Calculated properties

hexagonal Ag$_3$Au$_3$In intermetallic (P6$_3$/m) | r2SCAN (remark: metallic, and in good metals electrons carry most of the heat) | Pugh's ductility index (B/G) 4.32 | compressional wave velocity 3.35 km s⁻¹ | v$_t$ 1.41 km s⁻¹ | mean sound velocity v$_m$ 1.59 km s⁻¹ | Debye temperature 181 K | lower limit of lattice thermal conductivity 0.50 W m⁻¹ K⁻¹
rhombohedral K$_3$MnO$_3$Se (R3c) | r2SCAN | Pugh's ductility index (B/G) 2.05 | compressional wave velocity 4.03 km s⁻¹ | v$_t$ 2.19 km s⁻¹ | mean sound velocity v$_m$ 2.45 km s⁻¹ | Debye temperature 260 K | lower limit of lattice thermal conductivity 0.60 W m⁻¹ K⁻¹